Measured properties

Dy (α′) by measurement -> Sommerfeld coefficient 4.9 mJ/(mol K²)
Rh by measurement -> Sommerfeld coefficient 4.7 mJ/(mol K²)
Al (fcc) by measurement -> Sommerfeld coefficient 1.35 mJ/(mol K²)
Ti0.6906Nb0.3094 (Im-3m, bcc, beta-annealed and quenched) by measurement -> Sommerfeld coefficient 10.39 mJ/(mol K²)
Nb0.25Zr0.75 (polycrystal, arc-melted, annealed at 1000 C) by measurement -> Sommerfeld coefficient 6.7 mJ/(mol K²)
CeN by measurement -> Sommerfeld coefficient 8.3 mJ/(mol K²)
Mg (rough value) by measurement -> Sommerfeld coefficient 1.34 mJ/(mol K²)
YbBiPt (heavy fermion, approximate, low temperature) by measurement -> Sommerfeld coefficient 8100 mJ/(mol K²)
YbBiPt (heavy-fermion low-temperature C/T) by measurement -> Sommerfeld coefficient 8001 mJ/(mol K²)
Mg10Ir19B16 (I-43m) by measurement -> Sommerfeld coefficient 52.2 mJ/(mol K²)
VC0.83 (Fm-3m, B1 (NaCl type)) by measurement -> Sommerfeld coefficient 2.8 mJ/(mol K²)
ZrZn2 (polycrystal, sputtered then annealed at 850 C, may contain some second phase) by measurement -> Sommerfeld coefficient 39.9 mJ/(mol K²)
LaCu5 (polycrystal, Haucke compound) by measurement -> Sommerfeld coefficient 14.4 mJ/(mol K²)
SmB62 by measurement -> Sommerfeld coefficient 24.7 mJ/(mol K²)
Ag (fcc) by measurement -> Sommerfeld coefficient 0.64 mJ/(mol K²)
CeCu2Si2 (I4/mmm, ThCr2Si2 type, approximate, low-temperature normal state) by measurement -> Sommerfeld coefficient 1000 mJ/(mol K²)